DFT results

Q: What does r2SCAN+rVV10 give for hexagonal scandium oxysulfide (0001) on a corundum-type Mg4Nb2O9(0001) substrate?
A: The W_sep is 0.721 J m⁻², the shortest interatomic distance across the interface is 2.03 angstrom and the dipole-induced potential shift at the interface is 0.557 eV.

Q: What does DFT-r2SCAN give for CuVO3 [Cm]?
A: The V_zz at the Cu nucleus is 3.72 ×10²¹ V/m², the electric field gradient asymmetry η at the copper nucleus is 0.91, the magnitude of C_Q(Cu) is 19.8 MHz, the highest Cu NQR frequency is 11.2 MHz, the V_zz at the V nucleus is 3.82 ×10²¹ V/m² and the electric field gradient asymmetry η at the vanadium nucleus is 0.94.

Task: estimate the DFT-PBEsol result for W2VSi2 [P4/mbm].
Answer: C33 321.8 GPa, C44 158.7 GPa, Poisson's ratio ν_H in the Hill approximation 0.314, polycrystalline longitudinal elastic wave velocity v_l 5.756 km s⁻¹, speed of sound (shear waves, polycrystal) 2.995 km s⁻¹ and Θ_D (elastic) 416.2 K

Task: estimate the DFT-r2SCAN result for CePtGa [Pnma].
Answer: bulk modulus 101 GPa

Task: estimate the DFT-r2SCAN result for the (11-20) surface of Ca3CoIrO6 [R-3c] (ending in 2 Ca over 2 O).
Answer: magnetization integrated within the sphere around each topmost Co atom 2.63 μ_B and magnetization integrated within the sphere around each topmost Ir atom 0.39 μ_B

Task: estimate the revTPSS result for AgGaTe2O8 [C2/m].
Answer: volume per atom 15 A^3/atom

Q: What does r2SCAN+U give for CsFePdF6 [P312]?
A: The 5p-projected electron count per Cs site in the occupied bands is 6.0, the occupied Cs 5p band centre relative to the VBM is -5.78 eV, the 3d-projected electron count per Fe site in the occupied bands is 5.5, the occupied Fe 3d band centre relative to the VBM is -6.21 eV, the 4d-projected electron count per Pd site in the occupied bands is 8.3 and the occupied Pd 4d band centre relative to the VBM is -1.42 eV.

Task: estimate the DFT-r2SCAN result for MgHgTe2 [R3m].
Answer: crystallographic density D_x 5.76 g/cm3, formation energy ΔE_cp relative to the most competing phases 11 meV/atom and cohesive energy (E_coh) 2.30 eV per atom